Calculated properties

At the r²SCAN+U+rVV10 level, Rb2NaVCl6 (Fm-3m) shows an effective valence band density of states (300 K) of 2.8e+20 per cm³, a separation of the two highest valence bands in the VBM spin channel of 0.06 eV and an absolute VBM↑–VBM↓ separation of 0.81 eV.

At the r²SCAN+rVV10 level, Gd2NBr3 (P-1) shows an effective valence band density of states (300 K) of 2.3e+20 per cm³, a separation of the two highest valence bands in the VBM spin channel of 0.17 eV and an absolute VBM↑–VBM↓ separation of 0.07 eV.

At the DFT-r2SCAN level, the potassium strontium plutonium oxide KSr2PuO6 (P2_1/c) shows an effective valence band density of states (300 K) of 7.4e+19 per cm³, a separation of the two highest valence bands in the VBM spin channel of 0.03 eV and an absolute VBM↑–VBM↓ separation of 0.11 eV.

According to r²SCAN+rVV10, the cesium copper gold bromide CsCuAuBr6 (P1) has an effective valence band density of states (300 K) of 3.3e+20 per cm³, a separation of the two highest valence bands in the VBM spin channel of 0.10 eV and an absolute VBM↑–VBM↓ separation of 0.07 eV.

According to r²SCAN+U, the rubidium thallium molybdenum fluoride RbTl2MoF6 (P2_1/c) has an effective valence band density of states (300 K) of 1.4e+21 per cm³, a separation of the two highest valence bands in the VBM spin channel of 0.00 eV and an absolute VBM↑–VBM↓ separation of 1.79 eV.

At the r²SCAN+U level, FeV6Sb3O24 (R3) shows an effective valence band density of states (300 K) of 1.1e+21 per cm³, a separation of the two highest valence bands in the VBM spin channel of 0.00 eV and an absolute VBM↑–VBM↓ separation of 0.01 eV.

According to r²SCAN+rVV10, C12H14CuN4O4 (P2_1) has an effective valence band density of states (300 K) of 7.4e+20 per cm³, a separation of the two highest valence bands in the VBM spin channel of 0.00 eV and an absolute VBM↑–VBM↓ separation of 0.59 eV.

According to r²SCAN+rVV10, C20H18F4N2NiO6 (P-1) has an effective valence band density of states (300 K) of 6.3e+20 per cm³, a separation of the two highest valence bands in the VBM spin channel of 0.15 eV and an absolute VBM↑–VBM↓ separation of 0.25 eV.